Computed values

compound; symmetry; system; experiment; functional; remark; result
Fe₆BGe₂; P6̄2m; -; -; MACE-MPA-0 (machine-learned potential); -; "elastic tensor component C44 101.9 GPa; VRH Poisson's ratio 0.310; longitudinal wave velocity of the polycrystalline aggregate 5.529 km/s; transverse elastic wave velocity in the polycrystal 2.898 km/s; elastic Debye temperature θD 431.3 K"
Ge(100)–LaSn₃ interface; -; -; -; r2SCAN with HSE06 band edges; this method failed its lab check; "n-type Schottky barrier 0.36 eV; p-type Schottky barrier 0.30 eV"
Mo₅As₄ (110); I4/m; outermost layer As, subsurface Mo; -; DFT-r2SCAN; -; displacement of surface arsenic atoms away from the middle of the slab 0.09 Å
SrTiSi2O7; Cmcm; at 300 K; -; DFT-r2SCAN; -; "κ-weighted median phonon group velocity for transport along the least conductive direction 2.7 km/s; median phonon lifetime (heat-carrying modes, minimum-κ direction) 5.1 ps"
Aurivillius-phase CaBi₂Nb₂O₉; -; -; band gap 3.46 eV (orthorhombic); DFT-HSE06; -; computed minimum direct band gap 4.06 eV
interface of Al₀.₁₂₅Ga₀.₈₇₅As with ZnS₀.₅₆₂₅Te₀.₄₃₇₅ grown on GaAs(110); -; -; -; HSE06 + spin-orbit coupling; -; "valence band discontinuity ΔEv (positive if higher in the first layer) 0.493 eV; computed energy gap of the first layer 1.441 eV; computed energy gap of the second layer 2.202 eV"
CsK₂UF₈; I4/mmm; -; -; r2SCAN+U; -; "density-of-states mass of conduction electrons 25 mₑ; 300 K effective density of conduction-band states NC 3.1e+21 cm⁻³; energy difference from the first conduction band to the next with the same spin 0.00 eV; spin splitting between the conduction band edges 0.72 eV; density-of-states mass md* for holes 25 mₑ; effective density of states at the valence band edge at 300 K 3.1e+21 cm⁻³"
LiCu2Sb; I4/mmm; -; -; r2SCAN, from the Fermi surface; -; average plasma frequency 3.45 eV
Sc4Sb3Se; Cmmm; -; -; DFT-r2SCAN; -; "temperature coefficient of resistance (TCR) at 300 K 0.37 % per K; resistivity ρ at T = 77 K 3.0 micro-ohm cm; resistivity of a 8 nm nanowire along the most favorable of the three axes at 300 K 38 micro-ohm cm; 300 K current-weighted mean free path of conduction electrons 12 nm; Drude relaxation time at 300 K 18 fs; electronic thermal conductivity from the Wiedemann–Franz law at 300 K 33 W/mK"
UB₄; P4/mbm; -; formation enthalpy -245.7 kJ/mol (298 K); DFT-PBE; -; formation energy -0.5 eV per atom
CsCl-type RuAl (210); -; -; -; DFT-r2SCAN; -; work function 4.3 eV
AgAu₁₅In₄; P4/mmm; -; -; DFT-r2SCAN; -; (ρλ)_max (worst transport axis) 11.8 ×10⁻¹⁶ Ω m²